Compound  Symmetry  Case  Method  Lattice thermal conductivity along the a axis within a single 100 nm grain [W m-1 K-1]  b-axis lattice thermal conductivity of a single 100 nm grain [W m-1 K-1]  Lattice thermal conductivity along the c axis within a single 100 nm grain [W m-1 K-1]
CrPS₄  C2/m  300 K  r²SCAN+rVV10  9.7  6.2  0.98
OsSb₂  Pnnm  600 K  r²SCAN  7.6  8.6  8.0